DFT results

Crystal & Symmetry & System & Method & Result \\
\hline
tetragonal ThRhP & No. 109 & - & PBEsol with the coupling to phonons & γ 8.29 mJ/(mol K²) \\
PrPt & Cmcm & U: 5, valence: 3 & r²SCAN+U, with Pr³⁺ and U = 5 eV & highest filled 4f level in r2SCAN+U -4.5 eV; r2SCAN+U energy of the lowest unoccupied 4f state 1.6 eV \\
BaHgCrF4 & I-4m2 & - & r²SCAN+U & ρ 5.86 g/cm³ \\
tetragonal Tl$_{4}$HgI$_{6}$ & No. 128 & - & r²SCAN+rVV10 & maximum Brillouin figure of merit n⁷p²/(ρv) 2901.3 10⁻⁹ m² s/kg; mean refractive index change per unit pressure 98.83 10⁻³ per GPa; maximum stress-optic coefficient 75.4 per TPa; maximum acousto-optic figure of merit M$_{2}$ for longitudinal waves 479.06 10⁻¹⁵ s³/kg \\